DFT results

monoclinic SrMo2O4(PO4)2 in No. 14; r2SCAN; first-neighbor distance r(P–O): 1.52 angstrom; first-neighbor distance r(Mo–O): 1.71 angstrom; first-neighbor distance r(Sr–O): 2.56 angstrom
monoclinic Y3NiPt2 in No. 11; r2SCAN; imaginary part of the interband dielectric function at 0.5 eV: 64; imaginary part of the interband dielectric function at 0.75 eV: 45; imaginary part of the interband dielectric function at 1 eV: 30; imaginary part of the interband dielectric function at 1.25 eV: 25; imaginary part of the interband dielectric function at 1.5 eV: 24; imaginary part of the interband dielectric function at 2 eV: 16
MgCl2 (anhydrous magnesium chloride), 2D sheet, biaxially strained in plane by -0.5%; TASK; ionization potential: 8.88 eV
tetragonal Li2MnI4 in No. 121; r2SCAN+U+rVV10; 3d orbital population per Mn atom (occupied states): 5.3; centre of gravity of the occupied Mn 3d states with respect to the top of the valence band: -3.51 eV; 5p orbital population per I atom (occupied states): 5.6; centre of gravity of the occupied I 5p states with respect to the top of the valence band: -1.40 eV
orthorhombic Lu2ZnSi2 in No. 71; r2SCAN; volume: 18.8 Å³ per atom
monoclinic V2O4(OH) in No. 12; r2SCAN+U shifted to the HSE06 gap; photon energy hν at the 10 per micron onset of direct absorption: 2.09 eV; theoretical maximum power conversion efficiency of a 0.5 μm thick solar cell from direct absorption: 23.8 %
Cs2MnGeCl6 in Fm-3m; r2SCAN+U+rVV10 shifted to the HSE06 gap; long-wavelength index of refraction: 1.95; optical permittivity ε_opt: 3.79; refractive index at 589 nm: 2.02; Abbe value: 18; photon energy hν at the 1 per micron onset of direct absorption: 3.75 eV; calculated absorption onset relative to the band gap: 0.28 eV
monoclinic C10H8BrN in No. 14; r2SCAN with spin–orbit coupling; spin splitting ΔE_VB: 0.00 meV; valence-band linear Rashba/Dresselhaus spin-splitting coefficient: 0.00 eV Å; spin splitting Δ_CB: 0.00 meV; conduction-band spin-splitting constant α: 0.00 eV Å